| compound | space group | system | functional | result |
|---|---|---|---|---|
| ordered Hf0.5Zr0.5GeO4 | I-4m2 | - | PBEsol | lowest optical phonon at the zone centre (negative if imaginary) 102.0 cm⁻¹; mean electronic relative permittivity 4.446; mean lattice thermal conductivity at 300 K 11.33 W/(m K); lattice thermal conductivity across the c axis at 300 K 10.76 W/(m K); lattice thermal conductivity along the c axis at 300 K 12.48 W/(m K); mean lattice thermal conductivity at 300 K with a single isotope of each element 11.43 W/(m K) |
| ZrSnSi2Se6 | R3 | start: r²SCAN, carriers: holes | G₀W₀@r²SCAN | hole mass by G0W0, in the lightest direction 0.79 mₑ; hole mass by G0W0, in the heaviest direction 4.28 mₑ; assured density-of-states mass of the holes by G0W0 4.23 mₑ; complexity factor of the holes by G0W0 9.1; assured complexity factor of the holes by G0W0 8.5 |
| xenotime YPO4 | I41/amd | - | r2SCAN | electron mass (in the ab plane) 1.7 m_e; electron mass (along c) 2.2 m_e |
| Y2NiIrSi4 | Amm2 | - | r2SCAN | field gradient Vzz (Ni) 0.52 ×10²¹ V/m²; quadrupole coupling size (Ni) 2.04 MHz; highest NQR line (Ni) 1.03 MHz |
| W3Ge | Pm-3n | - | r2SCAN | absorption of a small sphere in water (400 to 700 nm) 7.7 μm²/μm³; absorption of a small sphere in water (700 to 1350 nm) 5.9 μm²/μm³ |
| Ca2PoF2 | I4/mmm | - | HSE06 | calculated band gap 1.83 eV |
| Fr2TlBr3 | C2/m | - | r²SCAN+rVV10 | nearest neighbours (Tl–Br) 3.36 Å; nearest neighbours (Fr–Br) 3.55 Å |
| TiCo2Pt | P4/mmm | - | r²SCAN + spin-orbit coupling | orbital moments (spins along c, Ti) -0.011 μB |
| BiCrCl6 | C2 | - | r²SCAN+U+rVV10 | energy above hull 30 meV/atom; density 3.69 g/cm³; formation energy with spin-orbit coupling -1.203 eV/atom |
| SrYPt2Zn | F222 | - | AM05 | density of states within about 0.4 eV of the Fermi level 0.492 states/eV per atom |
| Sc6MoO12 | R-3 | - | r²SCAN shifted to the HSE06 gap | onset of direct absorption at 1 per μm 3.93 eV; calculated onset above band gap 0.13 eV; onset of direct absorption at 10 per μm 4.01 eV; direct absorption at 589 nm 0.00 per μm; efficiency of an ideal solar cell 0.5 μm thick by direct absorption 0.1 % |
| Cd2SbAt | I-42d | - | r²SCAN+rVV10 | energy above hull 40 meV/atom; density 6.03 g/cm³; formation energy with spin-orbit coupling -0.161 eV/atom |